DFT results

DFT-r2SCAN run on orthorhombic Cu3 La3 Zn8 (Immm, orthorhombic) finished: reflectance (450 nm) = 62 %, reflectance (550 nm) = 63 %, reflectance (633 nm) = 64 %, reflectance (650 nm) = 65 %
DFT-r2SCAN run on FrCs2I3Br6 (C2/m), on the lattice of FrCs2I3Cl6 finished: static dielectric constant = 6.8
DFT-r2SCAN run on (0001) rhombohedral Fe1 Rh4 Si2 surface (R-3m, rhombohedral), terminated by Rh over Si finished: work function = 4.34 eV
DFT-HSE06 run on (21-34) rhombohedral Nb2 O3 surface (R-3, rhombohedral), terminated by Nb2 O3 over Nb2 O3, from the bulk band edges finished: surface electron affinity = 2.73 eV
r2SCAN with HSE06 band edges run on triclinic Ga1 Lu5 S9 (P-1, triclinic), substitutional Zr impurity at the Lu site (Zr_{Lu}), Wyckoff 2i, x = 0.36, y = 0.16, z = 0.77, growth conditions giving the defect its lowest formation energy (remark: further charges may be stable) finished: formation energy with Fermi level in mid gap = -0.12 eV
DFT-r2SCAN run on orthorhombic Mg5 Pt1 Y1 (Cmcm, orthorhombic) finished: absorption of a small sphere in water (400 to 700 nm) = 17 μm²/μm³, absorption of a small sphere in water (700 to 1350 nm) = 3.1 μm²/μm³
DFT-r2SCAN run on (1 -1 1) triclinic As4 O20 Zr3 surface (P-1, triclinic), terminated by O over 2 O (out of 3 O), O (out of 3 O) and As, from the bulk band edges finished: surface ionization energy = 8.44 eV
r2SCAN shifted to the HSE06 gap run on ErAuO3 (P21/m) finished: refractive index at 589 nm (at 16° from a) = 2.18, refractive index at 589 nm (along b) = 2.53, refractive index at 589 nm (at 16° from c) = 2.58
DFT-r2SCAN run on tetragonal Bi2 Fe1 Hf2 Pt1 (I-42d, tetragonal), at T = 600 K finished: frequency below which heat is carried (50%) = 47 cm-1, frequency below which heat is carried (90%) = 107 cm-1
r2SCAN+rVV10 run on rhombohedral Ag1 Bi1 Mg1 Na1 Pd1 Sb1 (R3m, rhombohedral) finished: contrast of the reflectance between polarisations at 633 nm = 1 points, redness a* less yellowness b* = 46
r2SCAN+rVV10 run on AuNb4Te8 (R-3m) finished: volume = 27.6 Å³/atom
DFT-r2SCAN run on orthorhombic Ir1 Ni1 Pt2 Ru3 (Pnma, orthorhombic) (remark: the magnetic order is undecided) finished: largest atomic moment = 0.80 μB, magnetisation = 0.17 T, size of the spin polarisation at Fermi level = 19 %, lead of parallel spins over the best other order = -1 meV per magnetic atom